Simulation summary

Task: estimate the r²SCAN+rVV10 result for the (10-11) BaAgP surface in P6<sub>3</sub>/mmc, #194 (terminated by half a plane of Ba over Ag).
Answer: theoretical surface band gap 0.39 eV

Task: estimate the r²SCAN+rVV10 with HSE06 band edges result for P21/m HfSe3(101) on Cmc21 HfGeTe4(010).
Answer: VBM of HfSe<sub>3</sub> relative to HfGeTe<sub>4</sub> -0.44 eV and CBM of HfSe<sub>3</sub> relative to HfGeTe<sub>4</sub> -0.26 eV

Q: What does r²SCAN+rVV10 with HSE06 band edges give for an Al<sub>Cu</sub> center in cuprous aluminum tetrabromide in P-42c, #112 (remark: further charges may be stable)?
A: The ZPL energy for electron capture by the +2 charge state is 2.36 eV, the reorganisation energy λ for electron capture by a centre of charge +2 is 1.18 eV, the mean phonon energy E<sub>ph</sub> for capture of an electron by the +2 charge state is 15 meV, the lower limit of the Huang-Rhys parameter for electron capture at q = +2 is 76.9, the classical ΔE<sub>b</sub> for nonradiative electron capture at charge +2 is 0.29 eV and the E<sub>em</sub> (radiative e⁻ capture, initial charge +2) is 1.18 eV.

Q: What does r2SCAN give for CaMgAu<sub>2</sub>Al<sub>2</sub> in P-3m1, #164?
A: The average volume per atom is 20 A^3/atom.

Task: estimate the r2SCAN result for ScB2C2 in Pbam.
Answer: highest lattice vibrational frequency 1221 cm⁻¹, phonon band centre 635 cm⁻¹, Debye temp. (from avg. phonon frequency) 1219 K, maximum phonon gap 49 cm⁻¹, zero-point vibrational energy (ZPVE) 118.2 meV per atom and constant-volume specific heat capacity at 298 K 0.723 J g⁻¹ K⁻¹

Task: estimate the r²SCAN+rVV10 result for HgBeTe2 in I-42d.
Answer: bulk modulus K 52 GPa

Q: What does r2SCAN give for NiCu<sub>3</sub> in Pnma, #62?
A: The zz component of the Ni electric-field-gradient tensor in its principal axis system is -1.37 ×10²¹ V/m², the asymmetry parameter of the electric field gradient at Ni is 0.80, the magnitude of the Ni quadrupole coupling constant is 5.38 MHz and the maximum nickel nuclear quadrupole resonance (NQR) frequency is 2.96 MHz.

Q: What does r²SCAN+rVV10 give for La<sub>4</sub>AsP<sub>2</sub>Te in P2/m, #10?
A: The density of states at the Fermi level with spin-orbit coupling is 0.27 per eV per atom.

Q: What does r²SCAN+rVV10 give for SnIrSe3 in P21/m?
A: The density of states at the Fermi level with spin-orbit coupling is 0.35 per eV per atom.

Q: What does r2SCAN give for ScZrTiOs<sub>3</sub> in P4mm, #99?
A: The net magnetic moment μ is 0.0 μ_B/atom.

Q: What does r2SCAN give for L-LiTa<sub>3</sub>O<sub>8</sub>?
A: The C<sub>11</sub> is 207 GPa, the C<sub>12</sub> is 74.8 GPa, the C<sub>13</sub> is 72.3 GPa, the C<sub>22</sub> is 230 GPa, the C<sub>23</sub> is 79.5 GPa and the C<sub>33</sub> is 197 GPa.

Q: What does r²SCAN+rVV10 give for Ba3Pt2Bi3 in Cmcm?
A: The average volume per atom is 31 A^3/atom.

Q: What does HSE06, on the structure from r²SCAN+U give for TiTa<sub>2</sub>O<sub>6</sub> in P4<sub>2</sub>/mnm, #136?
A: The optical dielectric constant is 8.27.

Task: estimate the r2SCAN result for TiNbPt14 in P4/mmm.
Answer: optical dielectric constant (real part, 633 nm) -16 and optical dielectric constant (imaginary part, 633 nm) 38

Q: What does r2SCAN give for Ti<sub>2</sub>Fe<sub>3</sub>S<sub>4</sub> in Cm, #8 (remark: doubtful)?
A: The density ρ is 4.600 g/cm^3, the average nearest-neighbor distance ⟨d<sub>NN</sub>⟩ is 2.369 Å, the length of lattice vector a is 12.78 Å, the b lattice parameter is 3.388 Å, the length of lattice vector c is 9.008 Å and the lattice angle β of the conventional cell is 133.5 deg.

Q: What does r2SCAN give for HfCuSi2 in P4/nmm?
A: The theoretical VBM–CBM gap is 0.0 eV.

Q: What does r²SCAN+rVV10 give for Tl<sub>2</sub>SeS<sub>2</sub> in Cmc2<sub>1</sub>, #36?
A: The electron effective mass along a is 0.20 m0, the effective electron mass in the c direction is 0.25 m0 and the m<sub>e</sub>* along b is 0.84 m0.

Task: estimate the r2SCAN result for MgZnSi<sub>2</sub>O<sub>6</sub> orthopyroxene.
Answer: electron effective mass along a 0.44 m0, m<sub>e</sub>* along b 0.49 m0 and effective electron mass in the c direction 0.50 m0

Q: What does HSE06 give for Sc<sub>2</sub>Sn<sub>5</sub>O<sub>13</sub> in P-1, #2?
A: The net magnetic moment μ is 0.0 μ_B/atom.

Q: What does r2SCAN give for Zr<sub>4</sub>NbPd<sub>3</sub> in P4/mmm, #123?
A: The N_4d(E<sub>F</sub>) of Zr in states/(eV·Zr atom) is 1.04, the N_4d(E<sub>F</sub>) of Nb in states/(eV·Nb atom) is 1.30 and the N_4d(E<sub>F</sub>) of Pd in states/(eV·Pd atom) is 0.30.

Q: What does r2SCAN give for MgPd<sub>7</sub>Cu<sub>4</sub> in P-1, #2?
A: The average Bader charge of Mg is 1.61 e, the average Bader charge of Pd is -0.35 e and the average Bader charge of Cu is 0.20 e.

Q: What does r2SCAN give for CsOsC<sub>3</sub>O<sub>3</sub>Cl<sub>3</sub> in P2<sub>1</sub>/c, #14?
A: The electron effective mass for density of states calculations is 11 m0, the effective DOS N<sub>c</sub> (T = 300 K) is 9.7e+20 per cm³, the energy of the next conduction band above the lowest one is 0.00 eV, the effective hole mass is 26 m0, the hole density-of-states effective mass is 18 m0 and the VB effective density of states at 300 K is 1.9e+21 per cm³.

Q: What does r2SCAN give for Sc<sub>4</sub>ZrGa<sub>5</sub> in P4/mmm, #123?
A: The zz component of the Zr electric-field-gradient tensor in its principal axis system is 3.71 ×10²¹ V/m², the asymmetry parameter of the electric field gradient at Zr is 0.00, the magnitude of the Zr quadrupole coupling constant is 15.8 MHz and the maximum zirconium nuclear quadrupole resonance (NQR) frequency is 4.73 MHz.

Q: What does r²SCAN+rVV10 give for Zr<sub>3</sub>TiBi<sub>4</sub> in Pmmn, #59?
A: The shortest Ti–Bi bond length is 2.93 Å and the shortest Zr–Bi bond length is 2.98 Å.